r2SCAN meta-GGA run on TbCrO3 (space group Pnma) finished: max. AM spin splitting = 0.14 eV, average altermagnetic spin splitting = 0.017 eV, energy of the lowest non-altermagnetic order relative to the lowest altermagnetic order = 4.8 meV per magnetic atom
r2SCAN+U run on NiAs2O4 (space group P42/mbc) finished: max. AM spin splitting = 0.16 eV, average altermagnetic spin splitting = 0.024 eV, energy of the lowest non-altermagnetic order relative to the lowest altermagnetic order = 3.0 meV per magnetic atom